Simulation summary

Formula, Space group, System, Functional, Surface ionization energy [eV]
magnesium palladium oxide MgPdO3, #161, "(10-14)-oriented surface, terminated by a half-occupied layer of O over O and Pd, from the bulk band edges", DFT-r2SCAN, 7.00
Ba2ZnSi2O7(001), #15, "terminated by O over Ba and SiO, from the bulk band edges", DFT-r2SCAN, 6.26